Simulation summary

antifluorite dicalcium silicide by DFT-PBEsol => unit cell volume (12 atoms) 358.9 Å³
NbIBr₃ [Immm] by r2SCAN+rVV10 => unit cell volume 621.2 Å³, number of atoms in the cell 20, volume per atom 31.06 Å³
AuSn₂ [R3̄m] by DFT-r2SCAN => unit cell volume (hexagonal axes, Z = 3) 226.1 Å³, volume per atom 25.12 Å³
Pd₆Mn₅Fe [C2/m] by DFT-HSE06 (remark: not the ground state) => unit cell volume (Z = 2) 375.2 Å³, volume per atom 15.63 Å³
CdHg₂STe₂ [P3m1] by DFT-PBEsol => unit cell volume 186.7 Å³, number of atoms in the cell 6
TiMo [Cmmm] by DFT (LDA) => unit cell volume 60.31 Å³, number of atoms in the cell 4
magnesium dichloride [P4₂/mnm] by DFT-PBEsol => unit cell volume 129.2 Å³, number of formula units Z 2
V₂CrCo₆Al₃ [Immm] by PET-OMat-S (machine-learned potential) => unit cell volume 283.0 Å³, number of atoms in the cell 24, volume per atom 11.79 Å³